Computed values

DFT-r2SCAN gives LaRhPdGe2 (P4/nmm) a unit-cell volume of 190.9 Å³ and a number of atoms in the cell of 10.
DFT-r2SCAN gives Ta14NbIr (Cmmm) a unit-cell volume (32 atoms) of 565.8 Å³ and a volume per atom of 17.68 Å³.
r²SCANh gives NaLiCdSe2 (P3m1) a unit-cell volume (Z = 1) of 115.8 Å³.
DFT (LDA) predicts that Mg2HfZrO6 (R3) has a unit-cell volume (hexagonal axes) of 336.0 Å³ and a number of atoms in the cell of 30.
DFT-r2SCAN predicts that Pd8Sn2Se (C2/m) has a unit-cell volume (Z = 2) of 363.4 Å³ and a volume per atom of 16.52 Å³.
r²SCAN+rVV10 gives magnesium bichromate (MgCr2O7) (R-3) a unit-cell volume (hexagonal axes, Z = 3) of 472.8 Å³.
DFT-PBE gives HgSnSiO (R3m) a unit-cell volume (hexagonal axes, 12 atoms) of 288.1 Å³.
r²SCAN+rVV10 gives Cs3(SH)S (P2_1/c) a unit-cell volume (Z = 4) of 854.4 Å³.
r²SCAN+U gives V2Mo2O11 (C2/m) a unit-cell volume of 415.8 Å³ and a number of atoms in the cell of 30.
DFT-r2SCAN gives ScPd6Pb2 (P-62m) a unit-cell volume (Z = 1) of 159.0 Å³ and a volume per atom of 17.66 Å³.
r²SCAN+rVV10 predicts that Ag2TiNbS4 (Pc) has a unit-cell volume (Z = 10) of 1503 Å³.
DFT-PBEsol gives Ba2IrRhSb2F2 (P-4m2) a unit-cell volume of 175.7 Å³, a number of atoms in the cell of 8 and a volume per atom of 21.96 Å³.
SevenNet-l3i5 (machine-learned potential) gives θ-Al2O3 (C2/m) a unit-cell volume of 192.9 Å³ and a number of atoms in the cell of 20.
r²SCAN+rVV10 predicts that CrICl (Pmmn) has a unit-cell volume (6 atoms) of 174.4 Å³.
DFT-PBE gives GeSi4C5 (I-4m2) a unit-cell volume of 216.5 Å³ and a number of formula units Z of 2.
DFT-r2SCAN gives BaCu2Se2 (I4/mmm) a unit-cell volume (10 atoms) of 214.8 Å³ and a volume per atom of 21.48 Å³.
PET-OMAD-S (machine-learned potential) predicts that Ti2W3 (R-3m) has a unit-cell volume (hexagonal axes) of 234.1 Å³ and a number of formula units Z of 3.
SevenNet-l3i5 (machine-learned potential) gives SrIn2As2 (R-3m) a unit-cell volume (hexagonal axes, Z = 3) of 442.5 Å³ and a volume per atom of 29.50 Å³.
MACE-MPA-0 (machine-learned potential) predicts that Sr6Bi3IBr2 (C2/m) has a unit-cell volume of 965.1 Å³ and a number of formula units Z of 2.
r²SCAN+rVV10 gives Na4ScPa3Se8 (R-3m) a unit-cell volume (hexagonal axes, 48 atoms) of 1193 Å³ and a volume per atom of 24.86 Å³.
DFT-r2SCAN gives MgCdAs4 (P222_1) a unit-cell volume of 596.2 Å³ and a number of formula units Z of 4.
TM predicts that Mg6In2O (P4/mmm) has a unit-cell volume (9 atoms) of 168.5 Å³ and a volume per atom of 18.72 Å³.
WC predicts that AuPdSn2 (P-3m1) has a unit-cell volume of 85.49 Å³ and a number of atoms in the cell of 4.
DFT-r2SCAN gives Li2AgVSe4 (I-4) a unit-cell volume of 390.2 Å³ and a number of atoms in the cell of 16.
vdW-DF-cx gives K3RhClF5 (Cm) a unit-cell volume of 406.4 Å³ and a number of formula units Z of 2.
DFT (LDA) predicts that Y3PdIn2 (P-3m1) has a unit-cell volume of 140.0 Å³, a number of formula units Z of 1 and a volume per atom of 23.33 Å³.
SevenNet-l3i5+D3(BJ) (machine-learned potential) predicts that In2Ga3PAs4 (R3m) has a unit-cell volume (hexagonal axes) of 736.7 Å³, a number of formula units Z of 3 and a volume per atom of 24.56 Å³.
DFT-PBEsol gives Ca2CuNiO6 (P4/mmm) a unit-cell volume of 104.1 Å³ and a number of atoms in the cell of 10.
DFT-HSE06 predicts that La3Pt7Pd2 (R-3m) has a unit-cell volume (hexagonal axes, 36 atoms) of 691.7 Å³.
rMS-RPBEl gives PtSn (Pnma) a unit-cell volume of 155.0 Å³ and a number of formula units Z of 4.
DFT-r2SCAN gives Ca3Ag4I10 (C2/m) a unit-cell volume of 1318 Å³ and a number of atoms in the cell of 34.
r²SCAN+rVV10 predicts that LiLuTe2 (P-3m1) has a unit-cell volume (Z = 1) of 109.7 Å³.